Calculated properties

When HfW2N [P4/nmm] is calculated with HSE06, the volume of the unit cell (Z = 2) is 110.6 Å³.